Formula	Symmetry	Theory	Magnetisation μ_0M [T]
monoclinic Cs₂RbEuF₆	P2₁/c	DFT (r2SCAN)	0.31